Q: What does r2SCAN with HSE06 band edges give for a silicon monovacancy (VSi) in spodumene (LiAlSi2O6) (in the growth regime where the defect forms most readily) (remark: further charges may be stable)?
A: The formation energy at the VBM for charge state -2 is 12.37 eV, the formation energy at the VBM for charge state -3 is 14.88 eV and the formation energy at the VBM for charge state -4 is 18.87 eV.

Task: estimate the DFT (r2SCAN) result for SrNb2S4 [No. 57].
Answer: m_h* along b 0.41 m_e, effective hole mass parallel to a 0.75 m_e and hole effective mass along the c axis 0.81 m_e

Task: estimate the r2SCAN+rVV10 result for KAgZnCl5 [No. 15].
Answer: energy offset ΔE to the next same-spin valence band 0.18 eV

Q: What does DFT (r2SCAN) give for Ca4IrSn8 [No. 25]?
A: The enthalpy of formation is -0.46 eV atom⁻¹.

Task: estimate the DFT (r2SCAN) result for Pd5S2 [No. 15].
Answer: Im ε_inter at ħω = 0.5 eV 80, Im ε_inter at ħω = 0.75 eV 53, Im ε_inter at ħω = 1 eV 34, Im ε_inter at ħω = 1.25 eV 26, Im ε_inter at ħω = 1.5 eV 20 and Im ε_inter at ħω = 2 eV 12

Q: What does DFT (r2SCAN) give for Sb-121 Mossbauer data on MgPd6Sb2 [No. 189]?
A: The Sb isomer shift relative to InSb is 0.93 mm/s, the signed quadrupole coupling constant (QCC) of Sb is -7.74 mm/s, the antimony electric field gradient (V_zz) is 17.7 ×10²¹ V/m² and the asymmetry parameter of the electric field gradient at Sb is 0.00.

Task: estimate the r2SCAN+rVV10 with HSE06 band edges result for a lithium interstitial (Li_i) in PdSe2O5 [No. 15] (host decomposition products as atomic reservoirs) (remark: further charges may be stable).
Answer: E_form (E_F at midgap) 1.53 eV

Q: What does r2SCANh give for wolframite-type zinc molybdate?
A: The optical permittivity ε_opt is 5.05, the frequency of the lowest Γ-point optical mode is 91 1/cm and the ω_max(Γ) with LO–TO splitting is 928 1/cm.

Task: estimate the hybrid DFT (HSE06) result for fluorine substituting for oxygen (FO) in α-PbO2-type tin dioxide.
Answer: trap level E_t − E_v (+/0) 3.11 eV and trap depth E_c − E_t (+/0) 0.02 eV

Task: estimate the hybrid DFT (HSE06) result for LiCaGaN2 [P21/c].
Answer: computed minimum direct band gap 3.50 eV and computed band-gap energy (incl. SOC) 3.50 eV

Q: What does hybrid DFT (HSE06) give for a (102) slab of SrMgAsF [No. 129] (MgF-terminated, with As beneath, from the bulk band edges)?
A: The surface IP is 4.31 eV.

Task: estimate the hybrid DFT (HSE06) result for carbon substituting for antimony (CSb) in Sr3AlSb3 [No. 64] (Wyckoff position 8f (0, 0.21, 0.39)).
Answer: trap level E_t − E_v (+/−) 0.33 eV and trap depth E_c − E_t (+/−) 0.69 eV

Task: estimate the DFT (r2SCAN) result for Cd2Os(CN)6 [P-31m].
Answer: K/G 2.99, v_l 4.80 km/s, speed of sound (transverse waves) 2.31 km/s, Debye velocity 2.59 km/s, Debye temperature T_D 310 K and minimum lattice thermal conductivity 0.84 W m⁻¹ K⁻¹

Q: What does DFT (LDA) give for NaAlS2 [No. 164]?
A: The low-frequency dielectric constant is 10.9.

Task: estimate the AFQMC result for InPS2Se2 [No. 1].
Answer: cohesive energy per atom 3.300 eV atom⁻¹

Task: estimate the r2SCAN+U result for SrFeTi(PO4)3 [No. 161].
Answer: bulk modulus B 123 GPa

Task: estimate the DFT (r2SCAN) result for Ta2Pd [No. 69].
Answer: average QTAIM charge of Ta 0.45 e and average QTAIM charge of Pd -0.90 e

Q: What does DFT (LDA) give for UPd2Ga2 [No. 139]?
A: The computed bandgap is 0.00 eV.

Task: estimate the r2SCAN shifted to the HSE06 gap with spin–orbit coupling result for Sr4NpN5 [No. 79].
Answer: refractive index in the long-wavelength limit 2.42, optical permittivity ε_opt 5.84, refractive index n (λ = 589 nm) 2.64, optical birefringence (λ → ∞) 0.123, birefringence Δn at 589 nm 0.092 and direct absorption onset at α = 1 μm⁻¹ 2.29 eV

Q: What does DFT (r2SCAN) give for Ti2NbAuC [No. 123]?
A: The Curie temperature T_C is 75 K, the mean-field ordering temperature is 89 K, the paramagnetic Curie–Weiss temperature is 89 K and the spin-wave bandwidth is 214 meV.

Q: What does DFT (r2SCAN) give for GdCuO2 [No. 194]?
A: The dω_max/dP is 6.9 cm-1/GPa, the Grueneisen coefficient of the highest-lying vibrational mode is 1.14, the min. Grüneisen γ (modes ≥ 50 cm-1) is -0.5 and the K_0 is 120 GPa.

Q: What does r2SCAN+rVV10 give for Co2B2O3Se3 [No. 1]?
A: The mass density is 4.93 g/cm³, the decomposition energy ΔE_d (compound minus competing phases) is 71 meV/atom, the cohesive energy per atom is 5.32 eV atom⁻¹ and the Fermi-level density of states is 0.20 per eV per atom.

Task: estimate the DFT (r2SCAN) result for TaW4Cr4 [No. 139] (at 3 gigapascals).
Answer: atomic volume 14.1 Å^3/atom

Task: estimate the DFT (r2SCAN) result for K2BaPbF6 [No. 14].
Answer: potassium electric field gradient (V_zz) -1.98 ×10²¹ V/m², asymmetry parameter of the electric field gradient at K 0.97, size of the K NMR quadrupolar coupling C_Q 2.88 MHz, maximum potassium nuclear quadrupole resonance (NQR) frequency 1.65 MHz, barium electric field gradient (V_zz) 5.99 ×10²¹ V/m² and asymmetry parameter of the electric field gradient at Ba 0.14